DFT results

compound & method & remark & result \\
\hline
glassy Si–B–Li–O (23 at.% Si, 9.7 at.% B, 4.5 at.% Li and 62.8 at.% O) & r2SCAN+rVV10 & a learned potential made the glass & harmonic heat capacity (100 K) 0.292 J/(g K); harmonic heat capacity (150 K) 0.453 J/(g K); harmonic heat capacity (200 K) 0.590 J/(g K); harmonic heat capacity (250 K) 0.707 J/(g K); harmonic heat capacity (300 K) 0.806 J/(g K); harmonic heat capacity (400 K) 0.961 J/(g K) \\
glassy Hf–Al–O (31.4 at.% Hf, 2.4 at.% Al and 66.3 at.% O) & r2SCAN+rVV10 & a learned potential made the glass & harmonic heat capacity (100 K) 0.116 J/(g K); harmonic heat capacity (150 K) 0.173 J/(g K); harmonic heat capacity (200 K) 0.219 J/(g K); harmonic heat capacity (250 K) 0.253 J/(g K); harmonic heat capacity (300 K) 0.279 J/(g K); harmonic heat capacity (400 K) 0.311 J/(g K) \\
amorphous Sb59Sn6Se35 & r2SCAN+rVV10 & a learned potential made the glass & harmonic heat capacity (100 K) 0.188 J/(g K); harmonic heat capacity (150 K) 0.211 J/(g K); harmonic heat capacity (200 K) 0.220 J/(g K); harmonic heat capacity (250 K) 0.225 J/(g K); harmonic heat capacity (300 K) 0.228 J/(g K); harmonic heat capacity (400 K) 0.230 J/(g K) \\
glassy Al–P–B–Si–O (22.5 at.% Al, 6.3 at.% P, 5.2 at.% B, 3 at.% Si and 63.1 at.% O) & r2SCAN+rVV10 & a learned potential made the glass & harmonic heat capacity (100 K) 0.239 J/(g K); harmonic heat capacity (150 K) 0.404 J/(g K); harmonic heat capacity (200 K) 0.550 J/(g K); harmonic heat capacity (250 K) 0.672 J/(g K); harmonic heat capacity (300 K) 0.772 J/(g K); harmonic heat capacity (400 K) 0.919 J/(g K) \\
glassy Ti–Zr–Y–Lu–O (13.4 at.% Ti, 9.9 at.% Zr, 7.4 at.% Y, 4.6 at.% Lu and 64.7 at.% O) & r2SCAN+rVV10 & a learned potential made the glass & harmonic heat capacity (100 K) 0.182 J/(g K); harmonic heat capacity (150 K) 0.285 J/(g K); harmonic heat capacity (200 K) 0.365 J/(g K); harmonic heat capacity (250 K) 0.424 J/(g K); harmonic heat capacity (300 K) 0.466 J/(g K); harmonic heat capacity (400 K) 0.520 J/(g K) \\
glassy GeSbTe (atomic ratio Ge:Sb:Te = 7:35:58) & r2SCAN+rVV10 & a learned potential made the glass & harmonic heat capacity (100 K) 0.172 J/(g K); harmonic heat capacity (150 K) 0.189 J/(g K); harmonic heat capacity (200 K) 0.195 J/(g K); harmonic heat capacity (250 K) 0.199 J/(g K); harmonic heat capacity (300 K) 0.200 J/(g K); harmonic heat capacity (400 K) 0.202 J/(g K) \\
glassy GeTeSe (atomic ratio Ge:Te:Se = 50:19:31) & r2SCAN+rVV10 & a learned potential made the glass & harmonic heat capacity (100 K) 0.216 J/(g K); harmonic heat capacity (150 K) 0.252 J/(g K); harmonic heat capacity (200 K) 0.268 J/(g K); harmonic heat capacity (250 K) 0.277 J/(g K); harmonic heat capacity (300 K) 0.281 J/(g K); harmonic heat capacity (400 K) 0.286 J/(g K) \\
glassy Si–Al–B–Zr–O–N (20.3 at.% Si, 9.2 at.% Al, 6.9 at.% B, 1.9 at.% Zr, 48.1 at.% O and 13.6 at.% N) & r2SCAN+rVV10 & a learned potential made the glass & harmonic heat capacity (500 K) 0.963 J/(g K); harmonic heat capacity (600 K) 1.03 J/(g K) \\
amorphous Zr76Ba17Ti7 oxide & r2SCAN+rVV10 & a learned potential made the glass & harmonic heat capacity (100 K) 0.181 J/(g K); harmonic heat capacity (150 K) 0.275 J/(g K); harmonic heat capacity (200 K) 0.346 J/(g K); harmonic heat capacity (250 K) 0.398 J/(g K); harmonic heat capacity (300 K) 0.436 J/(g K); harmonic heat capacity (400 K) 0.482 J/(g K) \\
glassy SbTeSeS (atomic ratio Sb:Te:Se:S = 38:24:14:24) & r2SCAN+rVV10 & a learned potential made the glass & harmonic heat capacity (100 K) 0.194 J/(g K); harmonic heat capacity (150 K) 0.224 J/(g K); harmonic heat capacity (200 K) 0.238 J/(g K); harmonic heat capacity (250 K) 0.245 J/(g K); harmonic heat capacity (300 K) 0.250 J/(g K); harmonic heat capacity (400 K) 0.254 J/(g K) \\
glassy Hf–Al–Zr–Ti–O (20.7 at.% Hf, 6.5 at.% Al, 5.5 at.% Zr, 1.7 at.% Ti and 65.6 at.% O) & r2SCAN+rVV10 & a learned potential made the glass & harmonic heat capacity (100 K) 0.131 J/(g K); harmonic heat capacity (150 K) 0.201 J/(g K); harmonic heat capacity (200 K) 0.258 J/(g K); harmonic heat capacity (250 K) 0.302 J/(g K); harmonic heat capacity (300 K) 0.334 J/(g K); harmonic heat capacity (400 K) 0.376 J/(g K) \\
glassy Hf–Si–Mg–O (19.5 at.% Hf, 12 at.% Si, 2.7 at.% Mg and 65.8 at.% O) & r2SCAN+rVV10 & a learned potential made the glass & harmonic heat capacity (100 K) 0.141 J/(g K); harmonic heat capacity (150 K) 0.213 J/(g K); harmonic heat capacity (200 K) 0.271 J/(g K); harmonic heat capacity (250 K) 0.316 J/(g K); harmonic heat capacity (300 K) 0.352 J/(g K); harmonic heat capacity (400 K) 0.401 J/(g K) \\